HSE gives the (11-1) surface of Lu2O2(O2) (C2/m) (ending in O over O and Lu, from the bulk band edges) a surface ionization potential (IP) of 6.78 eV. HSE gives the (01-15) facet of rhombohedral Ba2Mg(BO3)2 (No. 166) (outermost layer O, subsurface 2 O, from the bulk band edges) a surface ionization potential (IP) of 5.88 eV. HSE predicts that the (10-1) surface of Ca2ZrTiN4 (P2/m) (ending in N over CaTi, from the bulk band edges) has a surface ionization potential (IP) of 3.92 eV. HSE gives the (001) facet of monoclinic K2IrO4 (No. 12) (d_slab = 5.8 Å) a surface ionization potential (IP) of 4.07 eV. r²SCAN predicts that the (001) surface of MgHgO2 (C2/c) (ending in O over MgHg, from the bulk band edges) has a surface ionization potential (IP) of 5.97 eV. r²SCAN gives the (101) surface of chalcopyrite AgGaS2 (I-42d) (ending in S over Ga, from the bulk band edges) a surface ionization potential (IP) of 6.13 eV. HSE predicts that the (10-11) facet of trigonal SrMn2Sb2 (No. 164) (outermost layer Mn, subsurface Sb, from the bulk band edges) has a surface ionization potential (IP) of 3.78 eV. HISS+SOC predicts that the (0001) facet of rhombohedral scandium(III) telluride (Sc2Te3) (No. 167) (d_slab = 6.6 Å) has a surface ionization potential (IP) of 5.39 eV. r²SCAN gives the (001) surface of BaSrLaBiO6 (P-1) (ending in O over BaSr, O and 2 O, from the bulk band edges) a surface ionization potential (IP) of 4.43 eV. GGA-PBEsol gives a sheet of InCl3 an ionization potential (IP) of 8.13 eV. r²SCAN gives the (010) facet of orthorhombic potassium aurate (KAuO2) (No. 64) a surface ionization potential (IP) of 4.30 eV. PBEsol+D3(BJ) gives a 2D sheet of SrH2S2 an ionization potential (IP) of 5.22 eV. In experiments on Cs2SnI6 (Fm-3m), the surface ionisation energy is 5.92 eV (approximate value, X-ray photoelectron spectroscopy). r2SCAN+rVV10 predicts that the (110) surface of Cs2SnI6 (Fm-3m) (ending in half a plane of I over Cs2SnI2, from the bulk band edges) has a surface ionization potential (IP) of 6.20 eV. GGA-PBEsol predicts that a slab cut parallel to the (100) plane of Ca4GeS5 (~9 Å thick, indexed on the ordered crystal's axes) has an ionization potential (IP) of 4.28 eV. HSE gives a 2D sheet of ZrSnSe4 an ionization potential (IP) of 6.43 eV. HSE predicts that the (100) facet of orthorhombic Ba2BiAlS5 (No. 62) (outermost layer S, subsurface Bi, from the bulk band edges) has a surface ionization potential (IP) of 6.52 eV. r²SCAN gives the (102) facet of triclinic ZnTaO3 (No. 2) a surface ionization potential (IP) of 5.89 eV. r²SCAN gives the (10-10) facet of hexagonal MgZn3O4 (No. 186) a surface ionization potential (IP) of 6.16 eV. r²SCAN predicts that the (10-10) facet of hexagonal Pr4NS3Cl3 (No. 186) (outermost layer S, subsurface 2 Cl, from the bulk band edges) (remark: 4f levels left out) has a surface ionization potential (IP) of 6.13 eV. HSE predicts that the (010) facet of orthorhombic InAl4Sb5 (No. 44) (outermost layer AlSb, subsurface AlSb and InSb, from the bulk band edges) has a surface ionization potential (IP) of 5.06 eV. HSE gives the (10-14) surface of ScInO3 (R-3) (ending in O over 2 O, from the bulk band edges) a surface ionization potential (IP) of 8.19 eV. HSE predicts that the (110) facet of orthorhombic Bi2TiO5 (No. 36) (outermost layer Bi, subsurface O, from the bulk band edges) has a surface ionization potential (IP) of 6.26 eV. HSE predicts that the (11-20) facet of rhombohedral B4PAsSb2 (No. 160) (d_slab = 8.7 Å) has a surface ionization potential (IP) of 5.31 eV. Experiment gives CdS (P63mc) a surface ionisation energy of 7.21 eV. r²SCAN gives the (100) facet of rock-salt cadmium sulfide (outermost layer CdS, subsurface CdS, from the bulk band edges) a surface ionization potential (IP) of 5.47 eV. HSE predicts that the (001) facet of monoclinic SrBiO3 (outermost layer 2 O, subsurface 2 Bi, from the bulk band edges) has a surface ionization potential (IP) of 5.12 eV. r²SCAN predicts that the (010) facet of orthorhombic CaAgF3 (No. 62) (outermost layer a half layer of AgF, subsurface F, from the bulk band edges) has a surface ionization potential (IP) of 6.75 eV. r2SCAN+rVV10 gives the (10-14) facet of rhombohedral NaGdSe2 (No. 166) (outermost layer NaGdSe2, subsurface NaGdSe2, from the bulk band edges) a surface ionization potential (IP) of 5.32 eV. r²SCAN gives the (110) facet of cubic hafnium tungstate (outermost layer O (out of Hf2W2O5), subsurface O, W, O, O, 2 O, O, Hf2W2O4 (out of Hf2W2O5) and O, from the bulk band edges) a surface ionization potential (IP) of 9.18 eV. HSE gives the (20-1) facet of X2-erbium monosilicate (outermost layer O, subsurface O, from the bulk band edges) (remark: 4f levels left out) a surface ionization potential (IP) of 7.53 eV. HSE predicts that the (011) facet of orthorhombic CuAlTeSe (No. 24) (outermost layer Cu, subsurface Se, from the bulk band edges) has a surface ionization potential (IP) of 5.58 eV. r²SCAN predicts that the (100) facet of orthorhombic Nd2NCl3 (No. 60) (outermost layer Cl, subsurface Nd, from the bulk band edges) (remark: 4f levels left out) has a surface ionization potential (IP) of 6.87 eV. HSE gives the (112) facet of tetragonal Cs2CuF6 (No. 139) (outermost layer 2 F, subsurface Cs2CuF2, from the bulk band edges) a surface ionization potential (IP) of 9.33 eV.